DFT results

Calculations on Co2BaGe2O7 (Cmcm, No. 63) with r2SCAN meta-GGA yield a r²SCAN fraction of the positive part of CTE(300 K) compensated by modes with γi < 0 of 141 % and a thermal expansion coefficient along the axis of lowest expansion at room temperature calculated with r2SCAN of -30.2 10⁻⁶/K. Calculations on cubic perovskite lithium barium fluoride with r2SCAN meta-GGA yield a r²SCAN fraction of the positive part of CTE(300 K) compensated by modes with γi < 0 of 0.0 % and a Young's modulus times the square of the r2SCAN mean linear thermal expansion coefficient at room temperature of 93.1 J/(m³ K²).